DFT results

Cu₃AsS₄ (P4̄3m) (+3% biaxial strain in the (111) plane) was studied in DFT-r2SCAN (remark: doubtful), where its lowest ω_opt(Γ) (< 0 if imaginary) equals 75.47 cm-1.
Within HSE06+D3, Sb₂OSe₂ (P4/nmm) is found to have a net spin moment of 0.00 μB per atom.
Within DFT-r2SCAN, the (001) surface of MnFeB₂ (P2₁/m) (terminated by Mn over B) is found to have a WF of 3.37 eV.
Within r2SCAN with spin–orbit coupling, MgVRhIr (P4mm) is found to have a mL(V) with spins along the c direction of 0.041 Bohr magnetons, a mL(Rh) with spins along the c direction of -0.004 Bohr magnetons, an orbital moment per V atom (M ∥ a) of 0.014 Bohr magnetons and an orbital moment per Rh atom (M ∥ a) of -0.001 Bohr magnetons.
Within DFT-r2SCAN, YCu₂P₂ (P3̄m1) is found to have a wavelength of the reflectance dip of 480 nm and a reflectance at the dip of 28 %.
Within DFT-r2SCAN, Mg2AgAu3 (P4/mmm) is found to have a product of resistivity and electron mean free path along the least favourable axis of 10.3 ×10⁻¹⁶ Ω m².
Within r2SCAN+rVV10, AgGaP₂Se₆ (P3̄1c) is found to have a ∂Eg/∂p of -34.4 meV/GPa, a computed change in band gap per unit volumetric strain of 0.87 eV, a computed logarithmic volume derivative of the minimum direct bandgap of 1.04 eV and a K of 25.3 GPa.
Within r2SCAN+rVV10, the (111) surface of SnSe₂ (tin(IV) selenide) (Pa3̄) is found to have a surface energy γ of 0.20 J/m2.